Calculated properties

compound & symmetry & theory & result \\
\hline
CoGaNbO6 & P21/c & r2SCAN+U & density ρ 5.79 g/cm3; E$_{compound}$ − E$_{competing}$ phases 68 meV/atom \\
Ca3AlSi3 & C2/m & DFT-r2SCAN & reflectance at 450 nm 47 %; reflectance at 550 nm 45 %; reflectance at 633 nm 42 %; reflectance at 650 nm 42 % \\